DFT results

We ran r²SCAN on Ba2Pt4GaGe3 (space group P-4m2) and found that its volume is 20.9 Å³ per atom.
We ran r²SCAN on cubic Laves phase lanthanum dialuminide (space group Fd-3m) and found that its volume is 22.4 Å³ per atom.
We ran AM05 on Cd3 Hg1 S4 (space group Amm2) and found that its volume is 26.6 Å³ per atom.
When Ga1 Mn1 Ti2 (space group P4/mmm) is calculated with r²SCAN, the volume is 15.6 Å³ per atom.
When Pd1 Pt7 (space group Fm-3m) (under 3 GPa pressure) is calculated with OFR2, the volume is 14.9 Å³ per atom.
When monoclinic indium(II) selenide is calculated with optB86b-vdW, the volume is 26.4 Å³ per atom.
When Pb2 Sn1 Te4 Zn1 (space group P2/m) is calculated with r²SCAN, the volume is 31.2 Å³ per atom.
When InBiS2 (space group R-3m) (+2.4% biaxial strain in the (0001) plane) is calculated with r²SCAN, the volume is 26.8 Å³ per atom.